Computed values

According to r2SCAN, YbNiGe (#62) has a mean Bader atomic volume of ytterbium of 15.2 Å3, a mean Bader atomic volume of nickel of 16.0 Å3 and a mean Bader atomic volume of germanium of 20.3 Å3.
According to r²SCAN+rVV10, the (001) face of KEuCu2Te4 (#99) (terminated by 2 Te, with Eu beneath) has an electron work function of 5.1 eV.
According to r2SCAN, Pd3AuSb (#15) has a palladium 4d density of states at the Fermi energy per eV per palladium atom of 0.36, a gold 5d density of states at the Fermi energy per eV per gold atom of 0.14, an antimony 5s density of states at the Fermi energy per eV per antimony atom of 0.19 and an antimony 5p density of states at the Fermi energy per eV per antimony atom of 0.46.
At the r2SCAN level, AgMgP2O7 (C2) shows a second-order elastic constant C44 of 74.1 GPa, a second-order elastic constant C55 of 66.5 GPa, a second-order elastic constant C66 of 41.8 GPa, a second-order elastic constant C15 of 8.9 GPa, a second-order elastic constant C25 of 32.3 GPa and a second-order elastic constant C35 of 32.9 GPa.
At the r2SCAN level, CaSn3O(PO4)3 (#11) shows a Fermi-level density of states g(EF) in the presence of SOC of 0.05 per eV per atom.
At the r2SCAN level, Mn4RhS8 (C2/m) shows an elastic shear modulus of 39.4 GPa, an E-modulus of 96.7 GPa, a Poisson coefficient of 0.23, a crystal density of 4.22 g/cm³, a bulk modulus B of 56.6 GPa and a universal anisotropy of 0.41.
At the r2SCAN level, Heusler LiNi2Ge shows a crystal density of 7.38 g/cm³, an energy relative to competing phases of 6 meV/atom, a crystal binding energy relative to isolated atoms of 4.01 eV atom⁻¹ and a total DOS at the Fermi energy of 0.59 per eV per atom.
According to r²SCAN + SOC, conduction-band electrons in calcite calcium carbonate (#167) has a Seebeck coefficient (1e+18 cm⁻³ doping, 900 K) of -836 uV/K, a Seebeck coefficient (1e+19 cm⁻³ doping, 900 K) of -637 uV/K, a Seebeck coefficient (1e+20 cm⁻³ doping, 900 K) of -439 uV/K and a Seebeck coefficient (1e+21 cm⁻³ doping, 900 K) of -243 uV/K.
According to HSE06+D3, an atomically thin sheet of Mo4Se7S (#160) (2 layers) has a cleavage energy of 0.4 J/m^2.
At the r2SCAN level, Sr2MgPd4Si3 (#115) shows a spectral width of the hyperbolic regime of 0.00 eV and an average interband ε₂ between 800 and 2500 nm of 34.
At the r2SCAN level, Ni3MoTe4 (#215) shows a log-log slope of magnetic moment versus volume of 0.18 and a bulk modulus B of 45.5 GPa.
According to r²SCAN+U shifted to the HSE06 gap, Ca3Fe2TiO8 (#4) has an index of refraction at 589 nm along a principal axis tilted 11° from a of 2.15, an index of refraction for b-polarized light (589 nm) of 2.15 and a RI at 589 nm (11° from the c axis) of 2.17.
At the r²SCAN + SOC level, BaCdSbF (#129) (remark: The undoped crystal's own electrons and holes change the coefficient by 10 μV/K or more up to 10¹⁹ per cm³ at 600 K and up to 10¹⁹ at 900 K, and the second set's often at heavier doping and lower temperature too. Those values, of which some even have their sign reversed, hang on the gap, and on giving electrons and holes the same relaxation time. r2SCAN usually makes a gap too narrow. HSE06 gives these bands a gap of 0.65 eV) shows an intrinsic carrier conc. (T = 300 K) of 8.3e+15 cm⁻³, an intrinsic carrier conc. (T = 600 K) of 8.6e+17 cm⁻³ and an intrinsic carrier conc. (T = 900 K) of 5.2e+18 cm⁻³.
At the r²SCAN+U level, ZnCo3Sb4O14 (P63) shows an elastic shear modulus of 37 GPa and an E-modulus of 100 GPa.
According to PBEsol, Ti2ZnGa3 (#65) has a ΔEf of -0.5 eV atom⁻¹.
According to r2SCAN, Ti2NbMn3 (#123) (-2.25% uniaxial strain along [001], other dimensions held) has an elastic strain energy of 8.505 meV/atom and a σ_uniaxial (tensile > 0) of -8.960 GPa.
At the r2SCAN level, Mg3Au2Ga3 (#63) shows a second-order elastic constant C11 of 105 GPa, a second-order elastic constant C12 of 59.4 GPa, a second-order elastic constant C13 of 70.1 GPa, a second-order elastic constant C22 of 126 GPa, a second-order elastic constant C23 of 64.3 GPa and a second-order elastic constant C33 of 78.4 GPa.
According to r²SCAN+rVV10 with HSE06 band edges, a Ga-on-Y antisite in Ba2YGaTe5 (#36) (in the growth that favours it most) has a defect formation energy at the valence band maximum (q = +2) of 1.07 eV, a defect formation energy at the valence band maximum (q = +1) of 1.26 eV, a defect formation energy at the valence band maximum (q = 0) of 0.85 eV, a defect formation energy at the valence band maximum (q = -1) of 2.07 eV and a defect formation energy at the valence band maximum (q = -2) of 3.29 eV.
At the r2SCAN level, Li8Pb3 (#166) shows an ε′(633 nm) of -2.1 and an optical dielectric constant (imaginary part, 633 nm) of 10.
According to r2SCAN, LaNbSn3 (P63/mmc) has an interband ε2 at 0.5 eV of 21, an interband ε2 at 0.75 eV of 22, an interband ε2 at 1 eV of 30, an interband ε2 at 1.25 eV of 22, an interband ε2 at 1.5 eV of 30 and an interband ε2 at 2 eV of 24.
At the r²SCAN+rVV10 level, C14H16O (#2) shows a minimum C–H interatomic distance of 1.08 Å, a minimum C–O interatomic distance of 1.23 Å and a dNN(C–C) of 1.38 Å.
At the r²SCAN+rVV10 level, C11H10Br2O2 (#2) shows a number of electrons in occupied 4p states per Br atom of 5.1 and a Br 4p-band center vs. VBM (occupied states) of -1.84 eV.
At the r²SCAN+U level, CsBe2MoF8 (R-3) shows a conduction-band density-of-states effective mass of 30 m0, an effective density of states for electrons at room temperature of 4.2e+21 cm⁻³, a CB1–CB2 separation within the CBM spin channel of 0.00 eV, a ΔE from CBM to opposite-spin CBM of 0.14 eV, a hole density-of-states effective mass of 23 m0 and a valence-band effective DOS at room temperature of 2.8e+21 cm⁻³.
At the r²SCAN+U shifted to the HSE06 gap level, Ra2Cu2VF12 (#2) shows a long-wavelength refractive index of 1.63, an electronic contribution to the dielectric constant of 2.65, a n(589 nm) of 1.66, an optical birefringence (λ → ∞) of 0.055, a refractive-index anisotropy at 589 nm of 0.096 and an Abbe no. of 17.
At the r2SCAN level, diffusion of the S_{As}-Va_{As} complex in aluminum arsenide (AlAs) (charge state -2) shows a migration barrier in all three dimensions of 2.84 eV and a highest saddle-point energy for solute jumps of 2.36 eV.
At the r²SCAN+U level, MnCr2SbO8 (#65) shows a modulus of the chromium nuclear quadrupole coupling e²Qq/h of 13.4 MHz, a Cr NQR frequency ν_NQR (highest line) of 7.26 MHz, a Vzz(Sb) of 8.75 ×10²¹ V/m², a Sb-site field-gradient asymmetry parameter of 0.48, a modulus of the antimony nuclear quadrupole coupling e²Qq/h of 115 MHz and a Sb NQR frequency ν_NQR (highest line) of 33.1 MHz.
According to r²SCAN+rVV10, C4H4F3LiO6S (#14) has a ΔE_hull of 248 meV/atom, a crystal binding energy relative to isolated atoms of 4.58 eV atom⁻¹ and a crystal density of 1.99 g/cm³.
According to r2SCAN, the (001) face of K4P2S6·4H2O (#14) (terminated by 2 H, with SO and S beneath, from the bulk band edges) has a surface electron affinity (EA) of 1.8 eV.
According to r2SCAN, the (100) face of Sn2GeSi (#122) has a VBM depth below vacuum of 4.9 eV.
According to DD-RSH-CAM, a vacant At site in Cs2ZnAt4 (#11) (site 4f at 0.45 0.51 0.71) (remark: further charges may be stable) has a charge-state transition level (+1/-1) referenced to the VBM of 3.03 eV and a charge-state transition level (+1/-1) under the CBM of 1.21 eV.
At the r2SCAN level, Fr2HfTe3O12 (#166) shows a minimum Te–O interatomic distance of 1.87 Å, a minimum Hf–O interatomic distance of 2.06 Å and a minimum Fr–O interatomic distance of 3.19 Å.
According to r²SCAN+rVV10, LiTcO4·3H2O (#186) (remark: without LO-TO splitting) has a highest Γ-point phonon frequency of 3617 1/cm.